DFT results

According to r2SCAN with spin–orbit coupling, YMg₂Ni₉ (R3̄m, #166) has an Y orbital moment for magnetization along the c axis of -0.002 μ_B.
At the r2SCAN with spin–orbit coupling level, NaCaVF₆ (P4₂nm, #102) shows a V orbital moment for magnetization along the c axis of -0.040 μ_B and a μ_orb of V (spins ∥ a) of -0.032 μ_B.
At the r2SCAN with spin–orbit coupling level, Hf3Fe2Zn (P4/mmm) shows a Fe orbital moment for magnetization along the c axis of 0.029 μ_B, a Zn orbital moment for magnetization along the c axis of 0.000 μ_B and a μ_orb of Zn (spins ∥ a) of -0.003 μ_B.
At the r2SCAN with spin–orbit coupling level, TiVSb (I4/mmm) shows a V orbital moment for magnetization along the c axis of -0.017 μ_B and a μ_orb of V (spins ∥ a) of -0.009 μ_B.